At the r2SCAN+rVV10 with dielectric-dependent hybrid r2SCAN band edges level, a film of CuBr(110) (F-43m) on MgSiAs2(110) (I-42d) (remark: this method missed its lab check) shows a valence band lineup (film measured from the substrate) of 0.10 eV and a conduction band lineup (film measured from the substrate) of 0.80 eV.

According to r2SCAN+rVV10 with HSE06 band edges, a film of MgGeAs2(001) (I-42d) on PbZrO3(001) (Pbam) has a valence band lineup (film measured from the substrate) of 1.86 eV and a conduction band lineup (film measured from the substrate) of -0.16 eV.

At the r2SCAN+rVV10 with HSE06 band edges level, C2/c MgGeO3(110) on R-3m RbLaSe2(0001) shows a valence band lineup (film measured from the substrate) of -4.18 eV and a conduction band lineup (film measured from the substrate) of -2.47 eV.

At the r2SCAN+rVV10 with HSE06 band edges level, a film of LaOF(100) (P4/nmm) on ZnWO4(110) (P2/c) shows a valence band lineup (film measured from the substrate) of 1.06 eV and a conduction band lineup (film measured from the substrate) of 3.11 eV.